First-principles data

Crystal, Symmetry, Case, Functional, r2SCAN BTE 4ph share of heat-carrying phonon scattering at T = 300 K with mass substitution on one element [%], "Phonon mean free path at 50% cumulative lattice thermal conductivity at 300 K (BTE, r2SCAN, one element's mass changed) [nm]", Lattice thermal conductivity along the a axis at 300 K from the Boltzmann transport equation in r2SCAN with the atomic mass of one element changed [W/(m K)], "κl,b (300 K, BTE, r2SCAN, mass substitution on one element) [W/(m K)]", r²SCAN Boltzmann transport lattice thermal conductivity κ_lat along c at 300 K with an artificial mass for one element [W/(m K)]
BaMg2Bi2, P-3m1, "temperature: 300, mass of: Mg, mass: 65.0", "Boltzmann equation in r2SCAN, with Mg's mass set to 65", 7.2, 27.6, 3.55, 3.55, 3.22